Simulation summary

With PET-MAD-S 1.6 (machine-learned potential), we obtain for MgZnAl4O8 (space group R3m) a unit cell volume (hexagonal axes) of 393.5 Å³ and a number of formula units Z of 3.
With r²SCAN, we obtain for Ag9Au2Sb (space group P4/mmm) a unit cell volume (Z = 1) of 215.8 Å³ and a volume per atom of 17.98 Å³.
With r²SCAN, we obtain for Ca2Ag4SnGe3 (space group Amm2) a unit cell volume of 428.5 Å³ and a number of atoms in the cell of 20.
With r²SCAN, we obtain for Sr(NO3)2 (space group Fdd2) a unit cell volume of 964.8 Å³ and a number of atoms in the cell of 72.